* InSbS (#12): r2SCAN+rVV10 electron effective mass m* 0.21 m₀
* cesium lead chloride Cs6PbCl8 (#148): r2SCAN+rVV10 electron effective mass m* 2.70 m₀
* K(NH3)2I (C2/c): r2SCAN+rVV10 electron effective mass m* 0.40 m₀
* FrCu2Cl3 (Cmcm): r2SCAN+rVV10 electron effective mass m* 0.39 m₀